Calculated properties

At the PBEsol+DMFT level, the (11-20) surface of BaPdP (space group P-6m2) (4.2 Å film) shows an electronic heat capacity coefficient γ of 5.715 mJ/(mol K²).

At the r2SCAN+rVV10 level, amorphous In–Zn–O (23.8 at.% In, 20.3 at.% Zn and 55.9 at.% O) (remark: a learned potential made the glass) shows a vibrational entropy at 300 K of 2.80 k_B per atom and a zero-point energy of 58.1 meV/atom.

According to PBEsol+DMFT, NiRhP (space group No. 129) has an electronic heat capacity coefficient γ of 0.999 mJ/(mol K²).

According to r²SCAN, defect chalcopyrite Ga2CdS4 (space group No. 82) has a vibrational entropy (50 K) of 26.6 J/(mol K), a vibrational entropy (100 K) of 72.1 J/(mol K), a vibrational entropy (200 K) of 151.9 J/(mol K), a vibrational entropy (298 K) of 211.4 J/(mol K), a vibrational entropy (600 K) of 326.2 J/(mol K) and a vibrational entropy (1000 K) of 413.7 J/(mol K). Experimentally, it has a standard entropy of 226.1 J/(mol K) (298 K, heat capacity integration).

According to r²SCAN, AgCa (space group No. 62) has an energy above hull of 0.0 meV/atom, a cohesive energy of 2.78 eV/atom, a states at Fermi level of 0.53 per eV per atom, an unenhanced Sommerfeld coefficient of 2.50 mJ/(mol K²) and a density of 4.59 g/cm³.

At the PBEsol+DMFT level, the (001) face of Co7Ti2 (space group No. 69) (d_slab = 11.6 Å) shows an electronic heat capacity coefficient γ of 88.515 mJ/(mol K²).

At the r2SCAN, quasi-harmonic to first order, at constant pressure, with the electrons' part, if any level, ScSbO4 (space group No. 13) shows a heat capacity at constant pressure at 300 K by r2SCAN of 110.4 J/(mol K).

At the r²SCAN level, NiSc (space group No. 221) shows an energy above hull of 0.0 meV/atom, a cohesive energy of 4.81 eV/atom, a states at Fermi level of 0.65 per eV per atom, an unenhanced Sommerfeld coefficient of 3.08 mJ/(mol K²) and a density of 5.53 g/cm³.

According to r2SCAN+rVV10, S4I2O15 (space group P1) has a vibrational entropy (50 K) of 55 J/(mol K), a vibrational entropy (100 K) of 141 J/(mol K), a vibrational entropy (200 K) of 290 J/(mol K), a vibrational entropy (298 K) of 412 J/(mol K), a vibrational entropy (600 K) of 691 J/(mol K) and a vibrational entropy (1000 K) of 932 J/(mol K).

According to r²SCAN, Pd2ScLa (space group No. 166) has an energy above hull of 79 meV/atom, a cohesive energy of 4.84 eV/atom, a states at Fermi level of 0.76 per eV per atom, an unenhanced Sommerfeld coefficient of 7.16 mJ/(mol K²) and a density of 7.28 g/cm³.

At the r²SCAN level, Y2FeCoSi2 (space group P-4m2) shows an energy above hull of 44 meV/atom, a cohesive energy of 5.12 eV/atom, a states at Fermi level of 0.52 per eV per atom, an unenhanced Sommerfeld coefficient of 7.32 mJ/(mol K²) and a density of 5.47 g/cm³.

According to r2SCAN+rVV10, Pb2TlCl6 (space group No. 136) has an energy above hull of 126 meV/atom, a cohesive energy of 3.03 eV/atom, a states at Fermi level of 0.23 per eV per atom, an unenhanced Sommerfeld coefficient of 4.95 mJ/(mol K²), a density of 4.78 g/cm³ and a formation energy with spin-orbit coupling of -1.116 eV/atom.